DFT results

crystal  system  method  remark  standard deviation over sites of the transition level above valence band (+3/+2) [eV]  standard deviation over sites of the transition level above valence band (+2/+1) [eV]  standard deviation over sites of the transition level above valence band (+1/0) [eV]  standard deviation over sites of the transition level above valence band (0/-1) [eV]  standard deviation over sites of the transition level above valence band (+2/0) [eV]
amorphous HfSiO4  interstitial Pt  HSE06  this method failed its lab check; a learned potential made the glass  0.32  0.60  0.29  0.40  0.22